Formula; Space group; Functional; Electronic permittivity; Ionic permittivity; Refractive index; Birefringence; Reflectance below the gap; Electronic polarisability [Å³ per formula unit]
Th(TeO3)2; P2_1/c; r2SCAN; 4.10; 8.63; 2.03; 0.080; 0.115; 17.8